Computed values

CaLuGaO4 (Pnma, No. 62) / r2SCAN shifted to the HSE06 gap / n (E ∥ a, λ = 589 nm) 1.83 / n (E ∥ b, λ = 589 nm) 1.84 / nc(589 nm) 1.84
calcium sulphite (CaSO3) (P21/c, No. 14) / r2SCAN shifted to the HSE06 gap / refractive index n at 7° from [100] (λ = 589 nm) 1.70 / n (E ∥ b, λ = 589 nm) 1.78 / index of refraction at 589 nm almost perpendicular to the ab-plane 1.81
BaLuAgSe3 (Cmcm, No. 63) / r2SCAN+rVV10 shifted to the HSE06 gap / n (E ∥ a, λ = 589 nm) 2.80 / n (E ∥ b, λ = 589 nm) 2.71 / nc(589 nm) 2.77
C10H6Cl2N2O2 (P21/c, No. 14) / r2SCAN+rVV10 shifted to the HSE06 gap / refractive index n at 50° from [100] (λ = 589 nm) 1.80 / n (E ∥ b, λ = 589 nm) 1.81 / principal index of refraction at λ = 589 nm with vibration direction 27° from c 2.12
Pr3RuO7 (Amm2) / r2SCAN shifted to the HSE06 gap / n (E ∥ a, λ = 589 nm) 2.42 / n (E ∥ b, λ = 589 nm) 2.44 / nc(589 nm) 2.39
Sr3SnSe4 (Pmm2, No. 25) / r2SCAN+rVV10 shifted to the HSE06 gap / n (E ∥ a, λ = 589 nm) 3.25 / n (E ∥ b, λ = 589 nm) 2.78 / nc(589 nm) 3.16
CaZnSiO4 (Cmcm, No. 63) / r2SCAN shifted to the HSE06 gap / n (E ∥ a, λ = 589 nm) 1.72 / n (E ∥ b, λ = 589 nm) 1.75 / nc(589 nm) 1.76
RbVOF3 (Pbam, No. 55) / r2SCAN+U shifted to the HSE06 gap / n (E ∥ a, λ = 589 nm) 1.66 / n (E ∥ b, λ = 589 nm) 1.61 / nc(589 nm) 1.50
Na2LiScCl6 (R3, No. 146) / r2SCAN shifted to the HSE06 gap / ordinary index no at 589 nm (E ⊥ c) 1.72 / nc(589 nm) 1.73
C15H15BrN4 (P21/m) / r2SCAN+rVV10 shifted to the HSE06 gap / principal index of refraction at λ = 589 nm with vibration direction 6° from c 1.60 / index of refraction at 589 nm approximately perpendicular to the bc-plane 1.89 / n (E ∥ b, λ = 589 nm) 2.03
Cs2NbBr5Cl (I4mm) / r2SCAN+rVV10 shifted to the HSE06 gap / ordinary index no at 589 nm (E ⊥ c) 2.00 / nc(589 nm) 2.03
Na3Np2PuS6 (C2/m, No. 12) / r2SCAN shifted to the HSE06 gap / n (E ∥ b, λ = 589 nm) 1.35 / principal index of refraction at λ = 589 nm with vibration direction 40° from c 2.32 / refractive index n at 21° from [100] (λ = 589 nm) 2.81
Rb2VTe2S (P-1, No. 2) / r2SCAN+rVV10 shifted to the HSE06 gap / refractive index n at 14° from [100] (λ = 589 nm) 2.14 / RI at 589 nm (vibration direction 32° from b) 2.77 / index of refraction at 589 nm almost perpendicular to the ab-plane 2.88
K2MnTiS4 (Fddd, No. 70) / r2SCAN+rVV10 shifted to the HSE06 gap / n (E ∥ a, λ = 589 nm) 2.39 / n (E ∥ b, λ = 589 nm) 2.17 / nc(589 nm) 2.15
BaGeS3 (P21/c, No. 14) / r2SCAN+rVV10 shifted to the HSE06 gap / principal index of refraction at λ = 589 nm with vibration direction 41° from c 2.41 / refractive index n at 32° from [100] (λ = 589 nm) 2.56 / n (E ∥ b, λ = 589 nm) 2.60
CsBaAu3H6 (R3, No. 146) / r2SCAN shifted to the HSE06 gap / ordinary index no at 589 nm (E ⊥ c) 2.17 / nc(589 nm) 2.00
CaGa2As2 (P63/mmc, No. 194) / r2SCAN shifted to the HSE06 gap / ordinary index no at 589 nm (E ⊥ c) 3.97 / nc(589 nm) 3.98
RbMgBi (P4/nmm, No. 129) / r2SCAN+rVV10 shifted to the HSE06 gap / ordinary index no at 589 nm (E ⊥ c) 3.59 / nc(589 nm) 3.47
C11H13NO3S (P-1, No. 2) / r2SCAN+rVV10 shifted to the HSE06 gap / refractive index n at 31° from [100] (λ = 589 nm) 1.59 / principal index of refraction at λ = 589 nm with vibration direction 14° from c 1.90 / RI at 589 nm (vibration direction 9° from b) 1.94
C4H10I3NOPb (P212121, No. 19) / r2SCAN+rVV10 shifted to the HSE06 gap / n (E ∥ a, λ = 589 nm) 2.20 / n (E ∥ b, λ = 589 nm) 2.16 / nc(589 nm) 2.07
CePtH5 (Imm2, No. 44) / r2SCAN shifted to the HSE06 gap / n (E ∥ a, λ = 589 nm) 3.05 / n (E ∥ b, λ = 589 nm) 2.43 / nc(589 nm) 2.50
Li2PbTiCl8 (P-1, No. 2) / r2SCAN+rVV10 shifted to the HSE06 gap / RI at 589 nm (vibration direction 32° from b) 1.99 / refractive index n at 30° from [100] (λ = 589 nm) 2.16 / principal index of refraction at λ = 589 nm with vibration direction 6° from c 2.42
Sr2Ti4O9F2 (C2/m, No. 12) / r2SCAN shifted to the HSE06 gap / RI (λ = 589 nm, ⊥ ab plane) 2.09 / n (E ∥ b, λ = 589 nm) 2.11 / n (E ∥ a, λ = 589 nm) 2.15
RbInNpCl6 (P42nm, No. 102) / r2SCAN+rVV10 shifted to the HSE06 gap / ordinary index no at 589 nm (E ⊥ c) 1.91 / nc(589 nm) 1.96